Computed values

Compound & Symmetry & Theory & Result \\
\hline
Tl2CuBeF6 & Cmcm & DFT (r2SCAN) & volume of the unit cell (40 atoms) 624.8 Å³; volume per atom 15.62 Å³ \\
Li5Ir4F & P63/mmc & r²SCAN+rVV10 & cell volume (Z = 2) 240.4 Å³ \\
Y2Al25N27 & P3m1 & DFT (r2SCAN) & unit-cell volume (54 atoms) 582.1 Å³; volume per atom 10.78 Å³ \\
SnNb2O7 & Cm & DFT (r2SCAN) & cell volume V 840.0 Å³; number of atoms in the cell 60 \\
MnInN2 & I-42d & DFT (r2SCAN) & unit cell volume (Z = 4) 218.4 Å³ \\
Sr2Rh & Fm-3m & DFT (r2SCAN) & conventional cell volume (12 atoms) 386.7 Å³; volume per atom 32.23 Å³ \\
ZnS & P3m1 & DFT (PBEsol) & conventional cell volume (Z = 8) 307.5 Å³ \\
CrTiF7 & C2221 & r²SCAN+U+rVV10 & unit cell volume (Z = 4) 415.8 Å³ \\